Computed values

R-3m PtCoO2(0001) on R-3 MgTiO3(0001), fit 3 | r2SCAN+rVV10 (remark: this method failed a lab check: work of separation) | work of separation: 1.81 J/m²
Zr<sub>5</sub>Ge<sub>3</sub>(10-10)/ScPtSb(110) | r2SCAN+rVV10 (remark: this method failed a lab check: work of separation) | work of separation: 3.00 J/m²
Pb(100)/CsHgF<sub>3</sub>(100) | r2SCAN+rVV10 (remark: this method failed a lab check: work of separation) | work of separation: 1.63 J/m²
YIr<sub>2</sub>(111)/Au(111) | r2SCAN+rVV10 | work of separation: 3.12 J/m² | shortest distance across: 2.66 Å
ScPO<sub>4</sub>(100)/CuPd(110) interface | r2SCAN+rVV10 (remark: this method failed a lab check: a work of adhesion's change between two substrates) | work of separation: 0.73 J/m² | work of adhesion (at most twice the metal's surface energy): 0.73 J/m² | contact angle: 129 degrees
TaN(11-20) [P-6m2]/CaNb<sub>2</sub>O<sub>4</sub>(010) | r2SCAN+rVV10 (remark: this method failed a lab check: work of separation) | work of separation: 1.41 J/m²
Fm-3m NdTe(100) on Fm-3m PmPo(100) | r2SCAN+rVV10 | work of separation: 0.965 J/m² | shortest distance across: 3.09 Å | contact potential: -0.350 eV
F-43m BAs(110) on Pnma YScO3(001) | r2SCAN+rVV10 | work of separation: 2.16 J/m² | shortest distance across: 1.43 Å | interface dipole: 3.44 eV
PtSi(100)/BeS(111)A, lattice match 2 | r2SCAN+rVV10 (remark: this method failed a lab check: work of separation) | work of separation: 1.43 J/m²
Yb<sub>3</sub>Si<sub>5</sub>(10-10)/YSe(100) | r2SCAN+rVV10 | work of separation: 1.47 J/m² | shortest distance across: 2.79 Å | contact potential: 1.45 eV
Ru(0001)/hexagonal MoTe<sub>2</sub>(0001) | r2SCAN+rVV10 (remark: this method failed a lab check: work of separation) | work of separation: 1.60 J/m²
BaAg<sub>5</sub>(11-21)/triclinic HfZrO<sub>4</sub>(001) [baddeleyite (001)] | r2SCAN+rVV10 (remark: this method failed a lab check: work of separation) | work of separation: 0.98 J/m²
Si(100)/AlInAs<sub>2</sub>(001) [zincblende (100)] | r2SCAN+rVV10 | work of separation: 1.60 J/m² | shortest distance across: 2.46 Å | interface dipole: 0.811 eV
I41/amd ScVO4(100) on P42/mnm SnO2(110) | r2SCAN+rVV10 | work of separation: 1.60 J/m² | shortest distance across: 2.00 Å | interface dipole: -0.412 eV
hexagonal GaN(11-20)/orthorhombic BiVO<sub>4</sub>(010) | r2SCAN+rVV10 | work of separation: 1.58 J/m² | shortest distance across: 1.88 Å | interface dipole: -0.596 eV
hexagonal CdSe(11-20)/Cu<sub>2</sub>ZnGeSe<sub>4</sub>(101) | r2SCAN+rVV10 | work of separation: 0.52 J/m² | shortest distance across: 2.39 Å | interface dipole: -0.52 eV
YbIn(110)/GaP(110) | r2SCAN+rVV10 (remark: this method failed a lab check: work of separation) | work of separation: 1.66 J/m²
CaO(100)/CsS(011) | r2SCAN+rVV10 | work of separation: 0.268 J/m² | shortest distance across: 3.08 Å | interface dipole: 0.508 eV
PtO<sub>2</sub>(100)/Ca<sub>4</sub>Bi<sub>2</sub>O(001) | r2SCAN+rVV10 | work of separation: 2.55 J/m² | shortest distance across: 2.08 Å | interface dipole: 3.05 eV
PtCoO<sub>2</sub>(0001)/NbIr(101) | r2SCAN+rVV10 | work of separation: 6.60 J/m² | shortest distance across: 2.69 Å | contact potential: 0.876 eV
Au(111) on Y-ended YB2(0001) (aluminium diboride structure) | r2SCAN+rVV10 (remark: this method failed its lab check) | work of separation: 3.34 J/m² | work of adhesion (at most twice the metal's surface energy): 2.45 J/m² | contact angle: 0 degrees
Fm-3m Pd(100) on Fm-3m PrN(100) | r2SCAN+rVV10 (remark: this method failed a lab check: work of separation) | work of separation: 2.28 J/m²
Hf(0001)/Ti<sub>2</sub>O(01-11) | r2SCAN+rVV10 | work of separation: 3.56 J/m² | shortest distance across: 2.32 Å | contact potential: 0.931 eV
Ir<sub>3</sub>Ge<sub>7</sub>(100)/Au(100) | r2SCAN+rVV10 | work of separation: 2.20 J/m² | shortest distance across: 2.60 Å | contact potential: -0.438 eV
Pnma CaMnO3(010) on P21/c TaON(100) | r2SCAN+rVV10 | work of separation: 2.70 J/m² | shortest distance across: 1.80 Å | interface dipole: -0.0870 eV
AgCuS(010)/SrO<sub>2</sub>(001) | r2SCAN+rVV10 | work of separation: 0.226 J/m² | shortest distance across: 3.07 Å | interface dipole: 0.302 eV
YOF(0001)/SrTiN<sub>2</sub>(001) | r2SCAN+rVV10 | work of separation: 0.429 J/m² | shortest distance across: 2.57 Å | interface dipole: -0.00825 eV
K<sub>2</sub>PtS<sub>2</sub>(001)/GeS(001) | r2SCAN+rVV10 | work of separation: 0.56 J/m² | shortest distance across: 2.58 Å | interface dipole: -2.37 eV
Cr(110) on Mo2C(111) (ζ-Fe2N structure) | r2SCAN+rVV10 | work of separation: 3.57 J/m² | work of adhesion (at most twice the metal's surface energy): 3.57 J/m² | contact angle: 82 degrees | spacing: 1.22 Å
Fm-3m PbS(100) on Fm-3m NaBr(100) | r2SCAN+rVV10 | work of separation: 0.499 J/m² | shortest distance across: 2.95 Å | interface dipole: 0.189 eV
Nb<sub>3</sub>B<sub>4</sub>(101)/In(001) | r2SCAN+rVV10 | work of separation: 2.47 J/m² | shortest distance across: 2.41 Å | contact potential: -0.00866 eV
W<sub>2</sub>C(111)/CuZn(110) interface | r2SCAN+rVV10 | work of separation: 2.94 J/m² | work of adhesion (at most twice the metal's surface energy): 2.94 J/m² | contact angle: 35 degrees | spacing: 1.55 Å